crystal, symmetry, method, result
In3Ga12Sn, P4/mmm, r²SCAN, conventional cell volume 327.5 Å³; number of formula units Z 1; volume per atom 20.47 Å³
monoclinic ordered Sn0.5Ge0.5S0.25Se0.75, No. 6, r²SCAN+rVV10, unit cell volume (8 atoms) 198.5 Å³